Computed values

crystal	symmetry	method	formation energy per atom [eV per atom]
Ca$_{23}$ZnSn$_4$O$_{32}$	#65	r2SCANh	-2.91